Computed values

Mg2TiPd3 in P-3m1, trigonal / PBEsol / unit cell volume: 92.94 Å³ / number of atoms in the cell: 6
BaFeRhAs2 in I-4m2 / r²SCAN / cell volume V: 214.4 Å³ / number of formula units Z: 2
KPb12MoS14 in P1, triclinic / r2SCAN+rVV10 / unit-cell volume: 723.5 Å³ / number of atoms in the cell: 28
Ni2AgZn in P4/mmm / MACE-MPA-0 (machine-learned potential) (remark: doubtful: it relaxed to a cell whose proportions differ from the given one's by over 8%) / cell volume V (4 atoms): 52.83 Å³
Zr2FeCo6 in C2/m / r²SCAN / volume of the unit cell (Z = 2): 238.0 Å³ / volume per atom: 13.22 Å³
Mg2Zn3S2Se3 in R3m, rhombohedral / PBEsol / volume of the conventional unit cell (hexagonal axes): 673.1 Å³ / number of atoms in the cell: 30 / volume per atom: 22.44 Å³
LaNi4Ge2 in I4/mcm / r²SCAN / unit-cell volume: 409.9 Å³ / number of atoms in the cell: 28
K4LiAlF8 in C2/m, monoclinic / PBE+D4 / cell volume V (28 atoms): 420.9 Å³